Simulation summary

Compound; Space group; Method; Result
ZnMnTeO6; P-31c; r2SCAN+U; "O quadrupolar coupling constant C_Q (absolute value) 7.15 MHz; highest zero-field quadrupole resonance frequency of the O nuclei 2.05 MHz"
lanthanum cuprate (La2CuO4); Cmce; r2SCAN+U; "Cu quadrupolar coupling constant C_Q (absolute value) 66.9 MHz; highest zero-field quadrupole resonance frequency of the Cu nuclei 33.5 MHz"
SrZrN2; I4_1/amd; r2SCAN; "Zr quadrupolar coupling constant C_Q (absolute value) 94.0 MHz; highest zero-field quadrupole resonance frequency of the Zr nuclei 28.2 MHz; EFG V_zz (N) 2.42 ×10²¹ V/m²; η of the EFG at N 0.84; N quadrupolar coupling constant C_Q (absolute value) 1.19 MHz; highest zero-field quadrupole resonance frequency of the N nuclei 1.15 MHz"
Ba2PdAu3Ge4; P-4m2; r2SCAN; "Pd quadrupolar coupling constant C_Q (absolute value) 67.4 MHz; highest zero-field quadrupole resonance frequency of the Pd nuclei 20.2 MHz"